Simulation summary

With SCAN+rVV10, we obtain for Mg4SO3 in #38 an energy relative to the composition-weighted average of MgS and MgO in their P42/mnm forms of 123.8 meV per atom.